Formula  Theory  Remark  Result
F-43m BP(110) on C2/m BaBiO3(111)  r2SCAN+rVV10  -  work of separation 1.89 J/m^2; shortest interfacial contact distance 1.34 angstrom; interface dipole barrier 0.71 eV
ZnPdF6(01-12) [R-3] with a ZnO(10-10) [P63mc] overlayer  r2SCAN+rVV10  -  work of separation 0.73 J/m^2; shortest interfacial contact distance 2.01 angstrom; interface dipole barrier -1.54 eV
Cmcm CaPtO3(010) on Pnma GeSe(100)  r2SCAN+rVV10  -  work of separation 1.19 J/m^2; shortest interfacial contact distance 1.87 angstrom; interface dipole barrier -3.21 eV
MgF2(110) [P42/mnm] with a CdZnTe2(100) [P-4m2] [zincblende (110)] overlayer  r2SCAN+rVV10  -  work of separation 0.58 J/m^2; shortest interfacial contact distance 2.39 angstrom; interface dipole barrier -0.42 eV
Ba5Sb4(100) [Cmce] with a BaTiO3(100) [Amm2] overlayer  r2SCAN+rVV10  -  work of separation 1.30 J/m^2; shortest interfacial contact distance 2.49 angstrom; interface dipole barrier -0.803 eV
CaF2(111) [Fm-3m] with a GaN(0001)A [P63mc] overlayer  r2SCAN+rVV10  -  work of separation 1.05 J/m^2; shortest interfacial contact distance 1.96 angstrom; interface dipole barrier -1.45 eV
CuInSe2(110) [I-42d] with an AlGaAs2(100) [P-4m2] [zincblende (110)] overlayer  r2SCAN+rVV10  -  work of separation 1.52 J/m^2; shortest interfacial contact distance 2.35 angstrom; interface dipole potential step -0.03 eV
CdSe(110) [F-43m] with an In(101) [I4/mmm] overlayer  r2SCAN+rVV10  this method failed a lab check: work of separation  work of separation 0.535 J/m^2
LaOF(100) [P4/nmm] with a Ga7Te10(01-12) [R32] overlayer  r2SCAN+rVV10  -  work of separation 0.58 J/m^2; shortest interfacial contact distance 1.80 angstrom; interface dipole barrier 1.65 eV
Li2S(111) [Fm-3m] with an Ag(100) [Fm-3m] overlayer  r2SCAN+rVV10  this method failed a lab check: work of separation  work of separation 0.575 J/m^2
Ti3AlC(111) [Pm-3m] with a TaO2(100) [P42/mnm] overlayer  r2SCAN+rVV10  -  work of separation 3.04 J/m^2; shortest interfacial contact distance 1.98 angstrom; ΔΦ (TaO2 relative to Ti3AlC) -1.22 eV
TiS2(0001) [P-3m1] with a SrMg2Bi2(10-11) [P-3m1] overlayer  r2SCAN+rVV10  -  work of separation 0.740 J/m^2; shortest interfacial contact distance 2.54 angstrom
I-42d CuAlS2(101) on P63mc ZnO(11-20)  r2SCAN+rVV10  -  work of separation 1.26 J/m^2; shortest interfacial contact distance 1.76 angstrom; interface dipole barrier 0.380 eV
CuGaSe2(101) [I-42d] with a Pb2OClF(001) [Cmme] overlayer  r2SCAN+rVV10  -  work of separation 0.825 J/m^2; shortest interfacial contact distance 1.88 angstrom; interface dipole barrier -0.224 eV
Ni(111) in contact with YTaO4(010) (M′-fergusonite structure)  r2SCAN+rVV10  this method failed a lab check: a work of adhesion's change between two substrates  work of separation 1.00 J/m^2; min(W_sep, 2γ_metal) 1.00 J/m^2; contact angle θ 127 °
Sb2Se3(100) [Pnma] with a WN(10-10) [P-6m2] overlayer  r2SCAN+rVV10  this method failed a lab check: work of separation  work of separation 0.334 J/m^2